| Compound | Space group | Functional | Result |
|---|---|---|---|
| K2PtAs2 | Cmcm | DFT-r2SCAN | unit cell volume 562.6 Å³; number of atoms in the cell 20; volume per atom 28.13 Å³ |
| lanthanum yttrium lutetium oxide La2YLuO6 | #6 | SevenNet-0 (machine-learned potential) | unit cell volume (10 atoms) 155.4 Å³; volume per atom 15.54 Å³ |
| strontium hafnium zirconium oxide Sr2HfZrO6 | #123 | DFT (LDA) | unit cell volume 136.4 Å³; number of atoms in the cell 10; volume per atom 13.64 Å³ |
| Ag2CdSiS2Te2 | #42 | PET-OMAD-S+D3(BJ) (machine-learned potential) | unit cell volume (Z = 4) 796.2 Å³; volume per atom 24.88 Å³ |
| Ag4AuSn intermetallic | #5 | DFT (LDA) | unit cell volume 204.7 Å³; number of atoms in the cell 12; volume per atom 17.06 Å³ |
| InBAsP | #25 | DFT-PBEsol | unit cell volume (Z = 1) 74.52 Å³ |
| lead tin telluride PbSnTe2 | #166 | SevenNet-0 (machine-learned potential) | unit cell volume (hexagonal axes, 12 atoms) 409.2 Å³ |
| Ru3OsP2O10 | C2/m | DFT-PBEsol | unit cell volume 362.9 Å³; number of atoms in the cell 32 |
| Mg2SSe | #156 | vdW-DF-C09 | unit cell volume (16 atoms) 399.2 Å³; volume per atom 24.95 Å³ |
| Fe2IrPt3Ni2 | Pmmm | PET-OMat-S (machine-learned potential) | unit cell volume 108.3 Å³; number of formula units Z 1 |
| LiAlS2 | P3m1 | r2SCAN+D3(BJ) | unit cell volume (Z = 1) 77.71 Å³ |
| mercury magnesium sulfide HgMg4S5 | #82 | DFT-r2SCAN | unit cell volume 464.1 Å³; number of formula units Z 2 |
| silver diphosphide (AgP2) | #14 | r2SCAN+rVV10 | unit cell volume 223.8 Å³; number of atoms in the cell 12 |
| lanthanum praseodymium vanadium oxide LaPrV2O6 | #123 | CHGNet 0.3.0 (machine-learned potential) | unit cell volume 123.4 Å³; number of formula units Z 1; volume per atom 12.34 Å³ |
| silver zinc aluminum oxide AgZn2AlO4 | #31 | DFT-r2SCAN | unit cell volume 195.0 Å³; number of atoms in the cell 16 |
| Cu4HF3 | #221 | DFT-r2SCAN | unit cell volume 85.72 Å³; number of atoms in the cell 8 |